Simulation summary

compound	symmetry	functional	remark	result
ZrTa(PO₄)₃	R3c	r2SCAN	signs depend on the cell's orientation	second-harmonic generation coefficient d33 -1.04 pm/V; second-harmonic generation coefficient d22 0.53 pm/V; second-harmonic generation coefficient d31 0.24 pm/V
La₄RuAg	F4̄3m	r2SCAN	-	G 9.2 GPa; Young modulus 25.9 GPa; Poisson ratio 0.41; theoretical density 7.28 g/cm3; bulk modulus of elasticity 48.9 GPa; AU 0.01
Cu(111) grown on monoclinic ZrO₂(110)	-	r2SCAN+rVV10	this method failed a lab check: work of separation	interfacial work of separation 1.09 J m-2
K₂BeO₂	I4/mmm	HSE06+BSE	-	exciton binding energy (lowest direct state) 1.137 eV; n_BSE(589 nm) 1.750
TaRu(101) grown on Sc₂Se₃(001)	-	r2SCAN+rVV10	this method failed a lab check: work of separation	interfacial work of separation 1.72 J m-2
RhPt₂Ge₄	C2/m	r2SCAN	-	atomic volume 16.8 Å3/atom
SnCl4	P-43m	DD-r2SCANH	-	calculated lowest direct bandgap 7.086 eV
Y3Mg3IrZn2	P-62m	r2SCAN	-	shortest Mg–Ir distance 2.77 Å; shortest Mg–Zn distance 2.86 Å; shortest Y–Ir distance 2.92 Å